DFT results

We ran r2SCAN+rVV10 with HSE06 band edges on R-3m LaSb5O12(10-14) on Fd-3m Lu2Ti2O7(110) and found that its barrier height for holes going from LaSb₅O₁₂ to Lu₂Ti₂O₇ is -0.53 eV and its barrier height for electrons going from Lu₂Ti₂O₇ to LaSb₅O₁₂ is -0.10 eV. We ran HSE06 on Cd₃Hg₂ZnTe₆ (cadmium mercury zinc telluride) (space group P3m1) ((0001) plane strained biaxially by +0.8%) and found that its mean atomic volume is 34.7 Å3/atom. When Li₄CoPtO₆ (lithium cobalt platinum oxide) (space group C2) is calculated with r2SCAN+U, the site-resolved magnetic moment (Co) is 1.11 Bohr magnetons. We ran ensemble Monte Carlo (on r2SCAN's valleys corrected by HSE06, with an input set by hand) on BeGeAs₂ (space group I4̄2d) (bands: hse06, direction: fastest, kelvin: 600, field: 100, length: 50, height: 1.0, alpha: 1.01, screening: 0.0096) (remark: with an input chosen by hand) and found that its electron v_d,max (600 K) is 0.546 10⁷ cm/s, its electric field to reach 90% of the maximum electron drift velocity at 600 K is 43 kV/cm, its electron drift velocity reduction from E_peak to 2E_peak (T = 600 K) is 10 %, its drift velocity of electrons at 600 K in an electric field of 100 kV/cm is 0.53 10⁷ cm/s, its mean electron energy ⟨E⟩ (F = 100 kV/cm, T = 600 K) is 0.291 eV and its mean electron velocity over the first 50 nm of travel (E = 100 kV/cm, T = 600 K) is 0.73 10⁷ cm/s. When a neutral Ge vacancy in rutile GeO2 (space group P42/mnm) is calculated with r²SCAN, the change in net spin moment caused by a single vacancy is 0.00 Bohr magnetons. When a tantalum self-interstitial (Taᵢ) in M'-yttrium tantalate is calculated with HSE06, the transition level ε(5+/4+) measured from the VBM is 2.63 eV, the transition level ε(5+/4+) measured down from the CBM is 3.05 eV, the transition level ε(4+/3+) measured from the VBM is 3.04 eV, the transition level ε(4+/3+) measured down from the CBM is 2.63 eV, the transition level ε(3+/2+) measured from the VBM is 3.22 eV and the transition level ε(3+/2+) measured down from the CBM is 2.45 eV. We ran HSE06+SOC on electrons in NaBC₆H₃F₅ (space group P2₁) and found that its absolute Seebeck coefficient S(T = 600 K) at doping level N = 1e+18 cm⁻³ is -532 μV K⁻¹, its absolute Seebeck coefficient S(T = 600 K) at doping level N = 1e+19 cm⁻³ is -336 μV K⁻¹ and its absolute Seebeck coefficient S(T = 600 K) at doping level N = 1e+20 cm⁻³ is -152 μV K⁻¹. We ran r2SCAN with HSE06 band edges on a missing oxygen atom (VO) in KBOF₂ (space group P2₁/c) (Wyckoff position 4e (0.14, 0.24, 0.63), at the chemical potential limit most favorable to the defect) (remark: further charges may be stable) and found that its formation energy E_f of the defect with charge +2 for a Fermi level at the top of the valence band is -5.05 eV, its formation energy E_f of the defect with charge +1 for a Fermi level at the top of the valence band is -1.65 eV and its formation energy E_f of the defect with charge 0 for a Fermi level at the top of the valence band is 1.44 eV. We ran r2SCAN+rVV10 on SbTe₃ (space group Cmcm) and found that its ρ_calc is 6.570 g/cc, its average distance from each atom to its closest neighbor is 3.093 Å, its unit-cell edge length a is 3.970 Å, its lattice constant b is 15.58 Å, its lattice parameter c is 8.246 Å and its mean distance between the antimony site and the 8 closest atoms is 3.214 Å. When Ho₆MgBi₂ intermetallic (space group P6̄2m) (face: (0 0 1)) is calculated with a learned potential, on slabs that it relaxed and DFT didn't, the weighted surface energy ⟨γ⟩ from the Wulff construction (slabs optimised with an ML potential, not with DFT) is 1.01 J/m2, the area fraction of the dominant facet family in the Wulff shape (MLIP-relaxed slabs, no DFT relaxation) is 42 %, the flatness of the Wulff construction from slabs optimized with a machine-learned interatomic potential and not with DFT is 1, the equilibrium crystal shape (ECS) elongation from MLFF-relaxed slabs without DFT relaxation is 1, the Wulff shape sphericity (MLIP-relaxed slabs, no DFT relaxation) is 0.96 and the A({001})/A_total in the Wulff construction (slabs relaxed by MLIP only, not DFT) is 7 %. We ran r²SCAN on BaNiGa3 (space group Cmcm) and found that its main component V_zz of the EFG tensor at Ba is 6.97 ×10²¹ V/m², its Ba quadrupolar asymmetry parameter η_Q is 0.04, its magnitude of C_Q(Ba) is 39.8 MHz, its maximum barium nuclear quadrupole resonance (NQR) frequency is 19.9 MHz, its main component V_zz of the EFG tensor at Ni is -0.41 ×10²¹ V/m² and its Ni quadrupolar asymmetry parameter η_Q is 0.61. We ran r²SCAN on Ta₃Pd intermetallic (space group Cmmm) (at p = 8 GPa) and found that its B_0 is 240 GPa. When thorium sesquiselenide (Th₂Se₃) (space group R3̄m) is calculated with r2SCAN+rVV10, the ρ_calc is 7.77 g/cc, the formation energy ΔE_cp relative to the most competing phases is 158 meV/atom, the atomisation energy per atom is 5.98 eV atom⁻¹ and the D(E_F) is 0.48 per eV per atom. When Ti₃Sn intermetallic (space group Cmcm) ((001) plane strained biaxially by -1.5%) is calculated with vdW-DF-cx, the mean atomic volume is 17.2 Å3/atom. We ran r²SCAN on Na2Te4O9 (space group P-1) and found that its highest LO frequency of the IR-active modes is 819 cm⁻¹. When BiAl₂Te₄ (bismuth aluminum telluride) (space group I4/m) is calculated with r2SCAN+rVV10 shifted to the HSE06 gap, the static index of refraction (electronic only) is 3.15, the high-frequency dielectric constant is 9.91, the RI at 589 nm is 3.41, the Δn(λ → ∞) is 0.456, the Δn at 589 nm is 0.758 and the direct absorption edge (α = 1 μm⁻¹) is 1.40 eV. We ran r²SCAN on MgCoAl5 (space group P4/mmm) and found that its L* is 84, its CIE a* is 1, its CIE b* is 3 and its CIELAB chroma is 3. We ran r2SCAN+rVV10 on Na6Si2Se7 (space group C2/c) and found that its mean Na Bader volume is 10.4 Å³, its mean Si Bader volume is 8.4 Å³ and its mean Se Bader volume is 42.6 Å³. We ran r2SCAN+rVV10 shifted to the HSE06 gap on silver tricyanomethanide (AgC₄N₃) (space group Ima2) and found that its direct absorption edge (α = 1 μm⁻¹) is 4.72 eV, its calculated optical absorption onset relative to E_g is 0.05 eV, its direct absorption edge (α = 10 μm⁻¹) is 4.83 eV, its α_direct at λ = 589 nm is 0.00 per μm and its ideal solar cell efficiency for a 0.5 μm thick absorber with direct absorption only is 0.0 %. We ran r2SCAN+rVV10 on C₈H₉NO₂S (space group P1̄) and found that its formation energy relative to the convex hull is 156 meV/atom, its atomisation energy per atom is 4.85 eV atom⁻¹ and its ρ_calc is 1.54 g/cc. When Mn₂NbSi (manganese niobium silicide) (space group Fm3̄m) is calculated with r²SCAN, the ħω_p is 3.42 eV, the root-mean-square Fermi velocity is 4.37 ×10⁵ m/s, the product of resistivity and mean free path is 18.7 ×10⁻¹⁶ Ω m² and the transport spin polarisation is 23 %. When TmCsSiS₄ (space group P2₁2₁2₁) is calculated with r2SCAN+rVV10 and r2SCAN (remark: signs depend on the cell's orientation), the piezoelectric coefficient d14 is 0.6 pC/N, the piezoelectric coefficient d25 is 3.5 pC/N and the piezoelectric coefficient d36 is -2.0 pC/N. We ran HSE12s on substitutional chlorine on the boron site (ClB) in AlB2-type scandium diboride (sublattice concentration 1/16) and found that its density of states within about 0.4 eV of the Fermi energy is 0.204 states/eV per atom. We ran r2SCAN+U+rVV10 on In2CrTiF8 (space group P-1) (at 300 K) and found that its median v_g of heat-carrying phonons along the direction of lowest κ is 1.4 km/s and its median heat-carrier lifetime in the least thermally conductive direction is 2.4 ps.